Computed values

DFT (r2SCAN) gives α-strontium metatantalate a dν/dP of the highest-wavenumber mode of 3.8 cm-1/GPa, a mode Grüneisen parameter γ(ω_max) of 0.57, a lowest Grüneisen parameter among modes from 50 cm-1 upward of -0.22 and an elastic bulk modulus of 137 GPa.
r2SCAN+rVV10 gives tetragonal AgCd2GaSe4 in I-42m a dν/dP of the highest-wavenumber mode of 6.7 cm-1/GPa, a mode Grüneisen parameter γ(ω_max) of 1.58, a lowest Grüneisen parameter among modes from 50 cm-1 upward of -0.6 and an elastic bulk modulus of 57 GPa.
DFT (r2SCAN) gives cubic CRh3Sc in Pm-3m a dν/dP of the highest-wavenumber mode of 6.8 cm-1/GPa, a mode Grüneisen parameter γ(ω_max) of 4.01, a lowest Grüneisen parameter among modes from 50 cm-1 upward of 1.2 and an elastic bulk modulus of 231 GPa.
DFT (r2SCAN) predicts that rhombohedral LaRh3 in R-3m has a dν/dP of the highest-wavenumber mode of 3.8 cm-1/GPa, a mode Grüneisen parameter γ(ω_max) of 2.31, a lowest Grüneisen parameter among modes from 50 cm-1 upward of -1.1 and an elastic bulk modulus of 157 GPa.